Computed values

Formula  Space group  Theory  Result
intermetallic YAuCu  I4mm, tetragonal  optB88-vdW  unit cell volume (6 atoms) 116.0 Å³
Li2Ag4PbBr8  C2/m  r2SCAN+rVV10  unit-cell volume 744.6 Å³; number of atoms in the cell 30
zirconium tin platinum selenide ZrSnPt3Se10  P3m1, trigonal  r2SCAN+rVV10  volume of the unit cell 343.5 Å³; number of formula units Z 1
Bi2Ga3InNP  Pmm2, orthorhombic  DFT-PBEsol  cell volume 185.4 Å³; number of formula units Z 1
Pb2ZrSnO6  Pmm2  DFT-PBEsol  volume of the conventional unit cell (10 atoms) 141.0 Å³
intermetallic CoAuCu3In  P3m1, trigonal  DFT-HSE06  volume of the unit cell (6 atoms) 87.58 Å³
delafossite copper(I) aluminate  R-3m, rhombohedral  r2SCAN+D4  conventional cell volume (hexagonal axes) 117.7 Å³; number of formula units Z 3
Al2GeLa2O10Si  C2, monoclinic  DFT-PBEsol  cell volume 372.5 Å³; number of formula units Z 2; volume per atom 11.64 Å³
intermetallic SrLaSn4  P2/m, monoclinic  DFT-r2SCAN  volume of the unit cell 190.9 Å³; number of atoms in the cell 6
lithium zinc oxide Li2ZnO2  P-4m2, tetragonal  DFT-r2SCAN  unit cell volume (5 atoms) 47.05 Å³; volume per atom 9.410 Å³
CuP3Si2  Imm2, orthorhombic  DFT-PBEsol  volume of the conventional unit cell (12 atoms) 212.5 Å³
intermetallic NaCaBi  F-43m, cubic  mBEEF  conventional cell volume 424.8 Å³; number of formula units Z 4